Simulation summary

At the DFT-r2SCAN level, Ca5MnPb3 in P6_3/mcm, #193 shows a d(log moment)/d(log volume) of 0.19 and a modulus of hydrostatic compression of 35.3 GPa.
According to DFT-r2SCAN, V2CrGe in P4_2/mmc, #131 has a d(log moment)/d(log volume) of 4.99 and a modulus of hydrostatic compression of 158 GPa.
According to DFT-r2SCAN, Mn4GaAl3 in Pmmm, #47 has a d(log moment)/d(log volume) of 0.93 and a modulus of hydrostatic compression of 98.2 GPa.
According to DFT-r2SCAN, Ti2CoIr2AgAl2 in P-4m2, #115 has a d(log moment)/d(log volume) of 0.81 and a modulus of hydrostatic compression of 195 GPa.
According to DFT-r2SCAN, V4WRu5 in P4/mmm has a d(log moment)/d(log volume) of 4.17 and a modulus of hydrostatic compression of 270 GPa.
At the DFT-r2SCAN level, Ca2LaAg in P4mm, #99 shows a d(log moment)/d(log volume) of 0.48 and a modulus of hydrostatic compression of 25.8 GPa.
At the DFT-r2SCAN level, Co2MoGa in P4/mmm shows a d(log moment)/d(log volume) of 3.09 and a modulus of hydrostatic compression of 167 GPa.
At the DFT-r2SCAN level, Hf2Co2Ni5 in C2/m shows a d(log moment)/d(log volume) of 1.35 and a modulus of hydrostatic compression of 197 GPa.